Calculated properties

a calculation of effective masses (r2SCAN on HSE06's structure, without spin-orbit coupling) predicts that Mg₃SeS₂ [#9] has an energy separation between the highest and second-highest valence bands at the VBM k-point of 0.08 eV. r2SCAN+rVV10 gives CrGeOS [#160] a plasma frequency ω_p of 4.20 eV, a v_F,rms of 5.73 ×10⁵ m/s, an electrical resistivity times electron MFP of 22.5 ×10⁻¹⁶ Ω m², a minimum plasma frequency of 0.58 eV, a maximum plasma frequency of 5.12 eV and a resistivity–mean free path product along the best axis of 15.5 ×10⁻¹⁶ Ω m². r2SCAN+rVV10 gives CaSeO3 [P21/c] a ⟨V_Bader⟩(Ca) of 12.3 Å³, a ⟨V_Bader⟩(Se) of 16.9 Å³ and a ⟨V_Bader⟩(O) of 16.3 Å³. HSE06 hybrid DFT predicts that neutral Ag_Ga in Sc₂AgGa [#123] (32-atom cell, from the pure elements) (remark: doubtful: it includes the strain energy of another functional's geometry) has a formation energy E_f of 0.79 eV. r2SCAN meta-GGA gives Fe₄CoRh [#12] a stiffness matrix element C44 of 123 GPa, a stiffness matrix element C55 of 103 GPa, a stiffness matrix element C66 of 125 GPa, a stiffness matrix element C15 of -32.2 GPa, a stiffness matrix element C25 of -2.6 GPa and a stiffness matrix element C35 of 30.5 GPa. r2SCAN+rVV10 predicts that C₁₆H₁₄CdO₇ [#2] has an electric field gradient V_zz at Cd of 10.9 ×10²¹ V/m² and an EFG asymmetry (Cd) of 0.71. r2SCAN+rVV10 gives Ag₂PTeSe₄ [#1] a bulk modulus K of 30 GPa. r2SCAN+rVV10 with HSE06 band edges gives Zr_La in LaYTe₃ [#63] (in the growth that favours it most) a defect formation energy with E_F halfway between the VBM and CBM of 0.93 eV.